Calculated properties

Compound  Case  Method  Number of singly occupied orbitals in the +1 charge state  Number of singly occupied orbitals in the 0 charge state  Number of singly occupied orbitals in the -1 charge state
half-Heusler TmPtSb  Sb vacancy  r2SCAN with HSE06 band edges  0.00  1  2